With LDA, we obtain for Ag1 Ta2 (P-3m1) a volume of the conventional unit cell of 51.11 Å³ and a number of atoms in the cell of 3.
With r2SCAN, we obtain for Zr4TlC3 (R-3m) a volume of the conventional unit cell (hexagonal axes, 24 atoms) of 378.7 Å³.